Simulation summary

SrCu2(BO3)2 in I4/mcm was studied in r2SCAN+U, where its cell volume V equals 540.3 Å³, its number of formula units Z equals 4 and its volume per atom equals 12.28 Å³.
Within HSE, alpha-lanthanum sulfide is found to have a cell volume V of 499.9 Å³, a number of formula units Z of 4 and a volume per atom of 24.99 Å³.
Within r²SCAN, Gd3AgGa5 in P-62m is found to have a unit cell volume (9 atoms) of 189.4 Å³.
NaYSe2 in R-3m was studied in LAK, where its conventional cell volume (hexagonal axes) equals 313.5 Å³ and its number of formula units Z equals 3.